Calculated properties

Task: estimate the PET-OMAD-S (machine-learned potential) result for rock-salt NbC (Fm-3m).
Answer: volume of the conventional unit cell 88.24 Å³ and number of formula units Z 4

Task: estimate the DFT-PBEsol result for BeHg2Zn2S5 (C2221).
Answer: volume of the conventional unit cell 812.7 Å³ and number of atoms in the cell 40

Q: What does DFT-PBEsol give for BaAg2CuTe3 (C2/m)?
A: The volume of the conventional unit cell is 725.8 Å³, the number of atoms in the cell is 28 and the volume per atom is 25.92 Å³.

Task: estimate the DFT-r2SCAN result for MgPdAu (Pnma).
Answer: volume of the conventional unit cell 194.8 Å³ and number of formula units Z 4

Task: estimate the DFT-PBE result for Al2SbAs (Pmn21).
Answer: volume of the conventional unit cell 214.6 Å³, number of formula units Z 2 and volume per atom 26.83 Å³

Q: What does BEEF-vdW give for HfMoSi (P-62m)?
A: The volume of the conventional unit cell is 149.3 Å³ and the number of atoms in the cell is 9.

Task: estimate the MACE-MPA-0 (machine-learned potential) result for Sr2NiZnN (P4/mmm).
Answer: volume of the conventional unit cell 108.0 Å³ and number of formula units Z 1

Task: estimate the DFT-PBEsol result for Cu3S4 (Fd-3m).
Answer: volume of the conventional unit cell 893.7 Å³ and number of formula units Z 8

Task: estimate the optB86b-vdW result for HfAgGa2 (P4/mmm).
Answer: volume of the conventional unit cell 68.49 Å³ and number of atoms in the cell 4

Task: estimate the DFT-PBEsol result for CsKF2 (P4/mmm).
Answer: volume of the conventional unit cell 92.98 Å³ and number of formula units Z 1

Task: estimate the PBE+D3 result for eulytine (Bi4Si3O12).
Answer: volume of the conventional unit cell 1099 Å³ and number of atoms in the cell 76

Q: What does DFT-r2SCAN give for CaY5Zn6 (Cmmm)?
A: The volume of the conventional unit cell (Z = 2) is 548.2 Å³ and the volume per atom is 22.84 Å³.

Task: estimate the mBEEF result for Ba2AlAu (Amm2).
Answer: volume of the conventional unit cell (Z = 2) 284.7 Å³

Q: What does DFT-r2SCAN give for InAl4P3As2 (I-4m2)?
A: The volume of the conventional unit cell (20 atoms) is 448.3 Å³.

Task: estimate the DFT-PBE result for VTiCoSi2 (I-4m2).
Answer: volume of the conventional unit cell 142.1 Å³ and number of formula units Z 2

Task: estimate the DFT-PBE result for NaLaHfTiO6 (F-43m).
Answer: volume of the conventional unit cell 515.0 Å³ and number of atoms in the cell 40

Q: What does r2SCAN+rVV10 give for RbMnSe2 (I-4m2)?
A: The volume of the conventional unit cell (Z = 2) is 221.6 Å³.

Q: What does DFT-PBEsol give for B2 AuCd (Pm-3m)?
A: The volume of the conventional unit cell (Z = 1) is 36.54 Å³.

Q: What does PET-OMat-S (machine-learned potential) give for alpha-WP2?
A: The volume of the conventional unit cell (12 atoms) is 179.0 Å³ and the volume per atom is 14.91 Å³.

Task: estimate the MACE-MPA-0 (machine-learned potential) result for CoRuCu16 (C2/m).
Answer: volume of the conventional unit cell (36 atoms) 436.7 Å³

Task: estimate the SevenNet-0 (machine-learned potential) result for LaCdPO (R-3m).
Answer: volume of the conventional unit cell (hexagonal axes) 494.1 Å³ and number of atoms in the cell 24

Q: What does DFT (LDA) give for La3Cd (Pm-3m)?
A: The volume of the conventional unit cell (4 atoms) is 122.0 Å³.

Q: What does DFT-r2SCAN give for SrO2 (R-3)?
A: The volume of the conventional unit cell (hexagonal axes, Z = 18) is 1131 Å³ and the volume per atom is 20.95 Å³.

Task: estimate the DFT-PBE result for HfSi6C7 (R3m).
Answer: volume of the conventional unit cell (hexagonal axes, 42 atoms) 472.3 Å³